Computed values

r²SCAN gives Ag3F (P21/m) an interband ε2 (3 eV) of 4.7 and an interband ε2 (5 eV) of 3.7. LDA predicts that CaCd (Fd-3m) has a density of states within about 0.2 eV of the Fermi level of 0.124 states/eV per atom and an energy relative to the Pnma structure of -7.76 meV/atom. r²SCAN predicts that barium chloroarsenate apatite has a hole mass (in the ab plane) of 35 m_e and a hole mass (along c) of 4.2 m_e. r²SCAN+rVV10 gives K2NpS3 (C2/m) a hole mass (at 7° from a) of 6.2 m_e and a hole mass (at 7° from the normal to the ab plane) of 25 m_e. r²SCAN with the gap of HSE06, with independent particles gives cubic BaSnO3 (Pm-3m) a film's extinction coefficient k at 248 nm of 0.18 and a film's refractive index n at 248 nm of 2.14. r²SCAN gives La6PdSn2 (P-62m) a states at the Fermi level per eV per atom of its element (La 5d) of 0.97, a states at the Fermi level per eV per atom of its element (La 4f) of 0.095, a states at the Fermi level per eV per atom of its element (Pd 4d) of 0.13, a states at the Fermi level per eV per atom of its element (Sn 5s) of 0.018 and a states at the Fermi level per eV per atom of its element (Sn 5p) of 0.26. r²SCAN gives TaNb6Rh2 (C2/m) a unscreened plasma energy of free electrons of 4.12 eV, a least unscreened plasma energy over polarisations of 3.99 eV, a lowest plasmon of 13.56 eV, a plasmonic quality −ε1/ε2 at 633 nm of 0.51, a sunlight absorbed by an opaque piece of 30 % and a daylight through a 10 nm film of 16 %. r²SCAN predicts that MgHgGe2P4 (I-4) has a volume of 22.2 Å³ per atom. r²SCAN+rVV10 with HSE06 band edges predicts that a NiAl(110)/trigonal GeO2(10-11) stack (remark: this method failed a lab check: a barrier's change between two metals on one substrate) has an electron barrier of 0.69 eV and a hole barrier of 4.74 eV. r²SCAN+rVV10 gives BaAg2GeSe2S2 (C2) an electrons per atom (filled shells, Ag 4d) of 9.8, a band centre from the valence band top (filled shells, Ag 4d) of -4.28 eV, an electrons per atom (filled shells, Ba 5p) of 6.0, a band centre from the valence band top (filled shells, Ba 5p) of -13.56 eV, an electrons per atom (filled shells, Ge 4s) of 1.2 and a band centre from the valence band top (filled shells, Ge 4s) of -11.03 eV. r²SCAN gives BaCu2Sb2 (P4/nmm) a volume of 23.6 Å³ per atom. r²SCAN predicts that RbCO (I4/mmm) has an electron density of states mass of 0.65 m_e, an effective density of conduction states at 300 K of 1.3e+19 per cm³, a distance to the next conduction band of 1.59 eV, a hole mass of 3.3 m_e, a hole density of states mass of 12 m_e and an effective density of valence states at 300 K of 1.1e+21 per cm³. SevenNet-l3i5 (machine-learned potential) predicts that HfZr3N2 (Amm2) has a lowest optical phonon at the zone centre (negative if imaginary) of 41.19 cm⁻¹. r²SCAN+U gives KV(SO4)2 (R-3) (300 K) a median speed (heat carriers along the worst direction) of 1.4 km/s and a median lifetime (heat carriers along the worst direction) of 3.0 ps. SevenNet-0 (machine-learned potential) gives neutral Sn_Ni in Ni2AuSn4 (R-3m) (pure-element reservoirs, 28-atom supercell) a formation energy of 1.67 eV. r²SCAN with HSE06 band edges gives H_i in AgZnPS4 (Pna21) (defect formation energy minimized over growth conditions) (remark: further charges may be stable) a formation energy with Fermi level in mid gap of 1.65 eV.